crystal, space group, system, theory, remark, result
Pd-Cu-Zn compound PdCu₄Zn₁₅, "P4/mmm, No. 123", -, DFT-r2SCAN, -, unscreened Drude plasma frequency ħω_p 8.24 eV; minimum unscreened plasma energy over polarizations 7.78 eV; lowest plasmon energy ħω_pl 12.41 eV; plasmonic figure of merit −ε′/ε″ at 633 nm 0.98; solar absorptance αs (opaque) 21 %; daylight transmittance of a 10 nm film 20 %
Ti-Ru compound Ti₃Ru₂, "P4/mmm, No. 123", "(110) slab, t_film = 8.6 Å", DFT-HSE06, -, electronic density of states near the Fermi level (within about 0.2 eV) 0.499 states/eV per atom
lanthanum gold silicide LaAu₂Si₂, "I4/mmm, No. 139", -, DFT-r2SCAN, -, R(450 nm) 52 %; R(550 nm) 53 %; R(633 nm) 49 %; R(650 nm) 49 %
Ca-Rh-Ir-Sn compound Ca₂RhIr₃Sn₄, "P4̄m2, No. 115", -, DFT-r2SCAN, -, C11 138 GPa; C12 95.4 GPa; C13 109 GPa; C33 168 GPa; C44 23.3 GPa; C66 42.0 GPa
strontium zinc oxide Sr₂ZnO₃, "Pnma, No. 62", -, DFT-r2SCAN, -, frequency of the lowest Γ-point optical mode (negative values denote imaginary frequencies) 57.38 cm^-1
Mg-Zn-Ga compound MgZn₁₁Ga, "C2/m, No. 12", -, DFT-r2SCAN, -, "width of the hyperbolic region 0.00 eV; mean ε2 over 800–2500 nm (interband only, no Drude term) 101"
yttrium scandium oxide YSc₃O₆, "Ia3̄, No. 206", interstitial Y (Yᵢ), r²SCAN with HSE06 band edges, -, Ec − ε(+3/+2) 1.27 eV; ε(+2/+1) − Ev 4.28 eV; Ec − ε(+2/+1) 1.13 eV; ε(+1/0) − Ev 4.92 eV; donor ionization energy (+1/0) 0.49 eV
C₁₄H₁₇N₃O₃, "P1̄, No. 2", -, r²SCAN with spin–orbit coupling, -, Eg (r2SCAN+SOC) 1.57 eV
ThCr2Si2-type SmNi₂As₂, -, -, DFT-r2SCAN, -, average volume per atom 16.3 Å³ per atom
MnPd, P4/mmm, -, DFT-HSE06, not the ground state, magnetic moment 2.34 Bohr magnetons per atom
Cu2InAlS4, I-4, "Mg on Cu's site, site 2c at 0 0.5 0.25", DFT-HSE06, -, ε(+1/0) − Ev 2.03 eV; donor ionization energy (+1/0) 0.03 eV
Ta-Ni-Ga compound TaNiGa, "P6̄2m, No. 189", -, TPSS, -, electronic density of states near the Fermi level (within about 0.2 eV) 0.471 states/eV per atom
NbCoCuAl, F-43m, -, DFT-PBEsol, -, bulk modulus B 194 GPa
Co-Ni-Cu compound Co₂Ni₂Cu₃, "Imm2, No. 44", -1% uniaxial strain parallel to [001], PBEsol+DMFT, -, maximum long-time d-shell magnetic moment in the paramagnetic phase 1.299 μB; instantaneous d-shell moment (maximum over sites) 1.723 μB; quasiparticle mass renormalisation 3.373
LiTl2TiCl6, C2/m, -, r²SCAN+U+rVV10, -, valence-band separation Ev1 − Ev2 within the VBM spin channel 1.55 eV
ordered Hg₀.₅Cd₀.₅O, "C2/m, No. 12", electrons in the conduction band, r²SCAN with spin–orbit coupling, "The undoped crystal's own electrons and holes change the coefficient by 10 μV/K or more up to 10¹⁸ per cm³ at 900 K, and the second set's often at heavier doping and lower temperature too. Those values hang on the gap, and on giving electrons and holes the same relaxation time. r2SCAN usually makes a gap too narrow. HSE06 gives these bands a gap of 1.97 eV", "S (300 K, doping 1e+18 cm⁻³) -377 μV/K; S (300 K, doping 1e+19 cm⁻³) -189 μV/K; S (300 K, doping 1e+20 cm⁻³) -56 μV/K"
(101)-oriented scheelite-type silver pertechnetate surface, "I4₁/a, No. 88", terminated by Ag over O, DFT-r2SCAN, -, surface energy per unit area 0.27 J m-2
ordered Rb₀.₈K₀.₂F, "I4/m, No. 87", -, DFT-HSE06, -, computed band-gap energy 7.71 eV
Ba-Sc-Pt-Sn compound Ba₂ScPt₄Sn₃, "P4̄m2, No. 115", -, DFT-r2SCAN, -, Sn 5s PDOS per atom integrated over occupied states 1.5; Sn 5s-band center vs. EF (occupied states) -7.66 eV; Sn 5p PDOS per atom integrated over occupied states 3.0; Sn 5p-band center vs. EF (occupied states) -3.06 eV
CBrN, Pmmn, at 4 GPa, HSE06+D3, -, average volume per atom 18.0 Å³ per atom
ordered Sr₀.₅Ca₀.₅O, "R3̄m, No. 166", "neutral Ca vacancy (V_Ca), under calcium-rich conditions", DFT-r2SCAN, -, unrelaxed formation energy E_f 9.89 eV
Hf-Ni-Bi compound Hf₂Ni₂Bi, "P4/mbm, No. 127", -, DFT-r2SCAN, -, "abs. cross section per particle volume (small sphere in water, 400–700 nm) 12 μm²/μm³; abs. cross section per particle volume (small sphere in water, 700–1350 nm) 4.0 μm²/μm³"
FrVN2, Fd-3m, -, r²SCAN shifted to the HSE06 gap, -, α_direct at λ = 589 nm 44 per μm; limiting efficiency of a 0.5-micrometre-thick solar cell based on the direct absorption spectrum 31.9 %
Cs₂VBr₄I₂, "I4/mmm, No. 139", -, vdW-DF-C09, "doubtful: the cells may be in different spin or electronic states, so their differences needn't come from the stated change", electronic density of states near the Fermi level (within about 0.2 eV) 0.811 states/eV per atom